Calculated properties

With r2SCAN+U, we obtain for triclinic V$_{2}$OF$_{5}$ (P1) an energy of formation of -3.0 eV/atom. Calculations on Hf substituting for Ta in MgTaRh2 (P4/mmm) (1 in 8) with PBEsol yield a lattice constant a of 3.173 Å, a lattice constant c of 6.138 Å, a mean distance from the doped site to its 8 nearest neighbours of 2.717 Å and a change in volume per atom of 0.768 %. Calculations on CrFe7 (I4/mmm) with r2SCAN yield an elastic constant (C11) of 276 GPa, an elastic constant (C12) of 67.6 GPa, an elastic constant (C13) of 112 GPa, an elastic constant (C33) of 240 GPa, an elastic constant (C44) of 105 GPa and an elastic constant (C66) of 55.2 GPa. Calculations on monoclinic Sm$_{2}$O$_{3}$ with r2SCAN yield a distance to the next valence band of 0.00 eV.